Computed values

ilmenite-type NaNbO3 (R-3)
functional: optB86b-vdW
unit cell volume (hexagonal axes, Z = 6): 386.4 Å³
volume per atom: 12.88 Å³

Ag3SF2 (Immm)
functional: PET-MAD-S 1.6 (machine-learned potential)
unit cell volume (Z = 2): 190.9 Å³
volume per atom: 15.91 Å³

K3Cu3Th2S7 (Cmcm)
functional: revTPSS
unit cell volume: 1415 Å³
number of formula units Z: 4

Ba3Pd4As4 (C2/m)
functional: r2SCAN meta-GGA
unit cell volume: 520.3 Å³
number of atoms in the cell: 22

CdZn4S2Se3 (Imm2)
functional: HSE06 hybrid DFT
unit cell volume: 458.0 Å³
number of formula units Z: 2
volume per atom: 22.90 Å³

BaMgF2 (R-3m)
functional: DFT-LDA
unit cell volume (hexagonal axes, 12 atoms): 265.1 Å³
volume per atom: 22.09 Å³

MgZr3Pt2CuAl2 (Amm2)
functional: HSE06 hybrid DFT
unit cell volume (Z = 2): 319.2 Å³

Sr5Au2O8 (I4/mmm)
functional: DFT (PBEsol)
unit cell volume (Z = 2): 442.5 Å³
volume per atom: 14.75 Å³

ZrRh2Au (Fm-3m)
functional: r2SCAN meta-GGA
unit cell volume: 261.6 Å³
number of formula units Z: 4
volume per atom: 16.35 Å³

Ta8SbSe (P4)
functional: r2SCAN meta-GGA
unit cell volume: 938.0 Å³
number of atoms in the cell: 50

Cd7HgSe8 (P3m1)
functional: DFT (PBEsol)
unit cell volume: 453.5 Å³
number of formula units Z: 1

LuNi4Ga2Al (R-3m)
functional: HSE06 hybrid DFT
unit cell volume (hexagonal axes, Z = 3): 334.0 Å³